DFT results

Calculations on N on O's site in SrY2O4 [Pnma] (site 4c at 0.29 0.25 0.82) with r2SCAN with HSE06 band edges (remark: further charges may be stable) yield a number of unpaired electrons per defect of charge +3 of 0.00, a number of unpaired electrons per defect of charge +2 of 1, a number of unpaired electrons per defect of charge 0 of 1 and a number of unpaired electrons per defect of charge -1 of 0.00.

With r2SCAN with HSE06 band edges, we obtain for a vacant Sb site (Va_{Sb}) in arsenopyrite-type RuSbS a number of unpaired electrons per defect of charge +1 of 0.00 and a number of unpaired electrons per defect of charge -2 of 1.

Calculations on interstitial O in ilmenite-type LiNbO3 [R-3] with r2SCAN with HSE06 band edges yield a number of unpaired electrons per defect of charge +4 of 0.00, a number of unpaired electrons per defect of charge +3 of 1, a number of unpaired electrons per defect of charge +2 of 0.00, a number of unpaired electrons per defect of charge +1 of 1, a number of unpaired electrons per defect of charge 0 of 0.00 and a number of unpaired electrons per defect of charge -2 of 0.00.

Calculations on a substitutional Eu impurity at the Sr site (Eu_{Sr}) in SrBe2N2 [I4/mcm, #140] with r2SCAN with HSE06 band edges yield a number of unpaired electrons per defect of charge +1 of 6 and a number of unpaired electrons per defect of charge 0 of 7.

Calculations on a vacant Cl site (Va_{Cl}) in PbFCl-type strontium fluorochloride with r2SCAN with HSE06 band edges yield a number of unpaired electrons per defect of charge +1 of 0.00, a number of unpaired electrons per defect of charge 0 of 1 and a number of unpaired electrons per defect of charge -1 of 0.00.

With r2SCAN with HSE06 band edges, we obtain for a vacant Sc site (Va_{Sc}) in YScO3 (yttrium scandate) [Ibca, #73] (Wyckoff position 8b at (0.25, 0.25, 0.25)) (remark: further charges may be stable) a number of unpaired electrons per defect of charge +3 of 2, a number of unpaired electrons per defect of charge +1 of 0.00, a number of unpaired electrons per defect of charge -2 of 1 and a number of unpaired electrons per defect of charge -3 of 0.00.

Calculations on a vacant F site (Va_{F}) in Al2Sn(BO3)2F2 [I4_1/amd, #141] with r2SCAN with HSE06 band edges yield a number of unpaired electrons per defect of charge +1 of 0.00, a number of unpaired electrons per defect of charge 0 of 1 and a number of unpaired electrons per defect of charge -1 of 0.00.

With r2SCAN+rVV10 with HSE06 band edges, we obtain for a vacant N site (Va_{N}) in hexagonal antiperovskite Ba3SbN (remark: further charges may be stable) a number of unpaired electrons per defect of charge +3 of 0.00, a number of unpaired electrons per defect of charge +2 of 1 and a number of unpaired electrons per defect of charge +1 of 0.00.

With r2SCAN with HSE06 band edges, we obtain for P vacancy in Ag3Sn2Si3P6 [I-43m] a number of unpaired electrons per defect of charge -1 of 0.00, a number of unpaired electrons per defect of charge -2 of 1 and a number of unpaired electrons per defect of charge -3 of 0.00.

With r2SCAN with HSE06 band edges, we obtain for a substitutional Al impurity at the Ge site (Al_{Ge}) in Mg6GeO8 [Fm-3m, #225] (remark: further charges may be stable) a number of unpaired electrons per defect of charge 0 of 1 and a number of unpaired electrons per defect of charge -1 of 0.00.

Calculations on Mg on In's site in In2TeO6 [P321] (site 3f at 0.71 0 0.5) with r2SCAN with HSE06 band edges (remark: further charges may be stable) yield a number of unpaired electrons per defect of charge 0 of 1 and a number of unpaired electrons per defect of charge -1 of 0.00.

With r2SCAN with HSE06 band edges, we obtain for Al vacancy in La3ZnAlS7 [P63] (remark: further charges may be stable) a number of unpaired electrons per defect of charge +3 of 0.00, a number of unpaired electrons per defect of charge +2 of 1, a number of unpaired electrons per defect of charge +1 of 0.00, a number of unpaired electrons per defect of charge -1 of 0.00 and a number of unpaired electrons per defect of charge -3 of 0.00.

Calculations on a vacant Zr site (Va_{Zr}) in Pb3ZrTi2O9 [Pmm2, #25] with r2SCAN with HSE06 band edges (remark: further charges may be stable) yield a number of unpaired electrons per defect of charge 0 of 2, a number of unpaired electrons per defect of charge -2 of 0.00 and a number of unpaired electrons per defect of charge -4 of 0.00.

With r2SCAN with HSE06 band edges, we obtain for a N self-interstitial (N_{i}) in AlN (aluminum nitride) a number of unpaired electrons per defect of charge +3 of 0.00, a number of unpaired electrons per defect of charge +2 of 1, a number of unpaired electrons per defect of charge +1 of 2, a number of unpaired electrons per defect of charge 0 of 1, a number of unpaired electrons per defect of charge -1 of 0.00 and a number of unpaired electrons per defect of charge -3 of 0.00.

Calculations on a substitutional N impurity at the O site (N_{O}) in BaAs2O6 [C2/c, #15] (crystallographic site 8f, atomic coordinates (0.18, 0.38, 0.04)) with r2SCAN with HSE06 band edges yield a number of unpaired electrons per defect of charge +3 of 0.00, a number of unpaired electrons per defect of charge +2 of 1, a number of unpaired electrons per defect of charge +1 of 0.00, a number of unpaired electrons per defect of charge 0 of 1 and a number of unpaired electrons per defect of charge -1 of 0.00.

Calculations on a vacant Al site (Va_{Al}) in Ca3Al2O6 (tricalcium aluminate) [I4/mmm, #139] with r2SCAN with HSE06 band edges yield a number of unpaired electrons per defect of charge 0 of 1, a number of unpaired electrons per defect of charge -1 of 0.00, a number of unpaired electrons per defect of charge -2 of 1 and a number of unpaired electrons per defect of charge -3 of 0.00.

Calculations on a Sr self-interstitial (Sr_{i}) in Sr2TiO(PO4)2 [Cc, #9] with r2SCAN with HSE06 band edges (remark: further charges may be stable) yield a number of unpaired electrons per defect of charge +2 of 0.00 and a number of unpaired electrons per defect of charge +1 of 1.

Calculations on N on S's site in HgZn2S3 [Fdd2] (site 16b at 0.0 0.26 0.13) with r2SCAN with HSE06 band edges yield a number of unpaired electrons per defect of charge +2 of 1, a number of unpaired electrons per defect of charge +1 of 0.00 and a number of unpaired electrons per defect of charge -1 of 0.00.

Calculations on a substitutional Sn impurity at the Bi site (Sn_{Bi}) in BiScS3 [P2_1/m, #11] with r2SCAN+rVV10 with HSE06 band edges yield a number of unpaired electrons per defect of charge +1 of 0.00, a number of unpaired electrons per defect of charge 0 of 1 and a number of unpaired electrons per defect of charge -1 of 0.00.

Calculations on Zr on La's site in LaCuOSe [P4/nmm] with r2SCAN with HSE06 band edges (remark: further charges may be stable) yield a number of unpaired electrons per defect of charge +1 of 0.00 and a number of unpaired electrons per defect of charge 0 of 1.

With r2SCAN with HSE06 band edges, we obtain for an O self-interstitial (O_{i}) in alpha-PbO2-type tin dioxide [Pbcn, #60] a number of unpaired electrons per defect of charge +2 of 0.00, a number of unpaired electrons per defect of charge +1 of 1 and a number of unpaired electrons per defect of charge 0 of 0.00.

Calculations on a vacant As site (Va_{As}) in marrite (AgPbAsS3) with r2SCAN with HSE06 band edges yield a number of unpaired electrons per defect of charge +2 of 1, a number of unpaired electrons per defect of charge +1 of 0.00, a number of unpaired electrons per defect of charge -1 of 0.00 and a number of unpaired electrons per defect of charge -3 of 0.00.

Calculations on C on O's site in α-PbO2-type GeO2 [Pbcn] with r2SCAN with HSE06 band edges (remark: further charges may be stable) yield a number of unpaired electrons per defect of charge +4 of 0.00, a number of unpaired electrons per defect of charge +2 of 0.00, a number of unpaired electrons per defect of charge +1 of 1, a number of unpaired electrons per defect of charge 0 of 0.00 and a number of unpaired electrons per defect of charge -1 of 1.

Calculations on a vacant Cd site (Va_{Cd}) in CdBeSe2 [Pna2_1, #33] with r2SCAN with HSE06 band edges yield a number of unpaired electrons per defect of charge -1 of 1 and a number of unpaired electrons per defect of charge -2 of 0.00.